Calculated properties

magnesium zinc oxide MgZnO2 (P4/mmm), uniaxial strain ∥ [110]: +0.5% / DFT (LDA) / strain energy per atom 0.132 meV atom⁻¹ / uniaxial stress σ (positive in tension) 1.095 GPa
scandium gallium aluminum nitride ScGaAl2N4 (Pm), biaxially strained by -1.5% in the (100) plane, cell otherwise fixed / DFT-r2SCAN / strain energy per atom 8.131 meV atom⁻¹ / average of the two in-plane principal stresses (tension taken as positive) -7.404 GPa
strontium hafnium sulfide Sr2HfS4 (Pbam), uniaxial strain ∥ [010]: -0.5% / DFT-PBEsol / strain energy per atom 0.093 meV atom⁻¹ / uniaxial stress σ (positive in tension) -0.250 GPa
HfO2 (Pca21), -3% uniaxial strain along [010], other dimensions held / PET-MAD-S 1.6 (machine-learned potential) / strain energy per atom 13.35 meV atom⁻¹ / uniaxial stress σ (positive in tension) -12.79 GPa